First-principles data

Task: estimate the r2SCAN meta-GGA result for In$_{5}$P$_{2}$As$_{2}$Sb in C2.
Answer: formation enthalpy -0.34 eV/atom

Task: estimate the r2SCAN meta-GGA result for Ca$_{2}$Ru$_{5}$Ga$_{9}$ in I4/mmm.
Answer: formation enthalpy -0.47 eV/atom

Q: What does r2SCAN meta-GGA give for LuB$_{3}$C$_{3}$ in P$\bar{6}$2m?
A: The formation enthalpy is -0.34 eV/atom.

Q: What does rVV10 give for Ni$_{2}$ZrAl in Fm$\bar{3}$m?
A: The formation enthalpy is -0.60 eV/atom.

Task: estimate the GAM result for Co$_{4}$Al$_{5}$Si$_{3}$ in P$\bar{4}$3m.
Answer: formation enthalpy -0.03 eV/atom

Q: What does MACE-MPA-0 (machine-learned potential) give for indium(III) arsenate in I$\bar{4}$?
A: The formation enthalpy is -1.50 eV/atom.
Experimentally, InAsO4 (phase not stated) has a formation enthalpy of -233.8 kcal/mol (298 K).

Q: What does DFT (PBEsol) give for ordered Hf$_{0.5}$Ti$_{0.5}$Nb$_{2}$ in C2/m ((2,2) superlattice)?
A: The formation enthalpy is 0.05 eV/atom.

Task: estimate the r2SCAN meta-GGA result for Zr$_{3}$WN$_{6}$ in Ibca.
Answer: formation enthalpy -1.40 eV/atom

Task: estimate the r2SCAN+rVV10 result for Cs$_{3}$ScTe$_{3}$ in P$\bar{1}$.
Answer: formation enthalpy -1.40 eV/atom

Task: estimate the revTPSS result for CaMg$_{2}$ in P6$_{3}$/mmc.
Answer: formation enthalpy -0.12 eV/atom
Experiment gives it a formation enthalpy of -39.4 kJ/mol (Laves phase, 298 K, acid solution calorimetry).

Q: What does r2SCAN+U give for Mn$_{3}$WO$_{6}$ in R3?
A: The formation enthalpy is -2.13 eV/atom.

Q: What does r2SCAN meta-GGA give for FeNi$_{5}$Pd$_{2}$ in I4/mmm?
A: The formation enthalpy is -0.04 eV/atom.

Task: estimate the DFT (PBEsol) result for Sr$_{2}$Pd$_{3}$P$_{3}$ in Immm.
Answer: formation enthalpy -0.97 eV/atom

Task: estimate the revPBE result for KBOC in R3m.
Answer: formation enthalpy -2.26 eV/atom

Task: estimate the PET-OMat-S (machine-learned potential) result for TaWC in Cm.
Answer: formation enthalpy -0.34 eV/atom

Task: estimate the r2SCAN meta-GGA result for HfPt$_{6}$Ga in P4/mmm.
Answer: formation enthalpy -0.83 eV/atom